La6As2SbBi2P (space group C2/m) / LAK (remark: doubtful: it includes the strain energy of another functional's geometry) / E_mix (ref. La6As2SbBi3 and La6As2SbP3, both C2/m): 14.30 meV/atom